DFT results

formula  space group  case  method  result
VClF2  C2/m  -  r²SCAN+U+rVV10  E_f -2.6 eV/atom
monoclinic PdPtAuCu2 intermetallic  #8  under an applied pressure of 5 GPa  EAM (force field)  lowest optical-branch frequency at the BZ center (negative for an imaginary mode) 97.14 cm-1
rhombohedral Y2GeC  #166  -  PET-OMat-S (machine-learned potential)  Hill shear modulus 45.44 GPa; aggregate Young's modulus Y (VRH) 114.2 GPa; c11 147.3 GPa; c12 47.13 GPa; c13 45.34 GPa; c33 133.9 GPa
RuCoAl  Cmcm  -  MACE-MPA-0 (machine-learned potential)  lowest optical-branch frequency at the BZ center (negative for an imaginary mode) -56.98 cm-1
monoclinic Sr2Pd2As (strontium palladium arsenide)  #12  -  r²SCAN+rVV10  shortest Pd–As distance 2.47 angstrom; shortest Sr–Pd distance 3.10 angstrom
tetragonal Ta2MnCoIr2Zn2  #115  -  r2SCAN  shortest Ta–Co distance 2.63 angstrom; shortest Ta–Ir distance 2.63 angstrom; shortest Co–Zn distance 2.64 angstrom; shortest Ir–Zn distance 2.64 angstrom; shortest Mn–Zn distance 2.67 angstrom
monoclinic Sc4Se5S  #6  -  PET-MAD-S 1.6 (machine-learned potential)  lowest optical-branch frequency at the BZ center (negative for an imaginary mode) 65.26 cm-1
tetragonal Ta2Co5ZnB2 (tantalum cobalt zinc boride)  #127  -  r2SCAN  ⟨V_Bader⟩(Ta) 12.8 Å3; ⟨V_Bader⟩(Co) 11.2 Å3; ⟨V_Bader⟩(Zn) 11.6 Å3; ⟨V_Bader⟩(B) 7.8 Å3